Calculated properties

SmIrSi$_{3}$ [I4mm, #107] by DFT (r2SCAN) → plasma energy ħω_p 4.09 eV, root mean square (RMS) electron velocity on the Fermi surface 6.48 ×10⁵ m/s, ρλ 20.1 ×10⁻¹⁶ Ω m², lowest free-carrier plasma energy 3.98 eV, highest plasma frequency ω$_{p}$ in any direction 4.14 eV, electrical resistivity times electron mean free path (ρ·λ) for transport along the best axis 19.6 ×10⁻¹⁶ Ω m²
SrNi$_{2}$P [R$\bar{3}$m, #166] by DFT (r2SCAN) → plasma energy ħω_p 4.92 eV, root mean square (RMS) electron velocity on the Fermi surface 5.70 ×10⁵ m/s, ρλ 12.7 ×10⁻¹⁶ Ω m², lowest free-carrier plasma energy 1.02 eV, highest plasma frequency ω$_{p}$ in any direction 5.98 eV, electrical resistivity times electron mean free path (ρ·λ) for transport along the best axis 8.65 ×10⁻¹⁶ Ω m²